First-principles data

Within PBE, C11b FeAl2 is found to have a volume of the unit cell (6 atoms) of 76.71 Å³ and a volume per atom of 12.78 Å³.

Within r2SCAN, LaScO3 (R3c, rhombohedral) is found to have a unit-cell volume (hexagonal axes, 30 atoms) of 402.7 Å³.

Within r2SCANh, SnWO4 (P213) is found to have a cell volume (Z = 4) of 399.1 Å³.

CaTa4O11 (P6322) was studied in LDA, where its unit-cell volume equals 400.3 Å³ and its number of formula units Z equals 2.

YP5 (P21/m, monoclinic) was studied in PBEsol, where its volume of the conventional unit cell equals 234.3 Å³ and its number of atoms in the cell equals 12.

Mg2Co3Ga4 (Fmmm, orthorhombic) was studied in r2SCAN, where its volume of the unit cell equals 530.6 Å³ and its number of atoms in the cell equals 36.

Within MACE-MPA-0 (machine-learned potential), La2Pd2Zn (C2/m, monoclinic) is found to have a cell volume of 233.9 Å³ and a number of formula units Z of 2.

Within SevenNet-l3i5 (machine-learned potential), Ge2STe (Cm) (remark: doubtful: it relaxed to a cell whose proportions differ from the given one's by over 8%) is found to have a unit cell volume of 200.3 Å³ and a number of atoms in the cell of 8.

Within rVV10, 4H-PbI2 (P63mc, hexagonal) is found to have a unit cell volume (6 atoms) of 256.9 Å³ and a volume per atom of 42.81 Å³.

Within HSE06, Au4AgSn3 (Pmm2, orthorhombic) is found to have a cell volume of 177.7 Å³, a number of formula units Z of 1 and a volume per atom of 22.21 Å³.

Within HSE06, CrAuSe4 (P2/m) is found to have a unit cell volume (Z = 1) of 136.5 Å³.

Within r2SCAN, Li2CdSn (Fm-3m, cubic) is found to have a conventional cell volume of 299.2 Å³ and a number of atoms in the cell of 16.

Within r2SCAN+U, GdFe15InSi15O48 (P1) is found to have a unit cell volume of 898.4 Å³, a number of formula units Z of 1 and a volume per atom of 11.23 Å³.

Within SevenNet-0 (machine-learned potential), Ba2ScO4 (I4/mmm, tetragonal) is found to have a unit cell volume (14 atoms) of 238.9 Å³.

Within MACE-MPA-0 (machine-learned potential), MAX-phase Ti2AlN is found to have a unit cell volume of 105.5 Å³ and a number of formula units Z of 2.

Within r2SCAN, Y2Al25N27 (F222, orthorhombic) is found to have a cell volume V (216 atoms) of 2357 Å³ and a volume per atom of 10.91 Å³.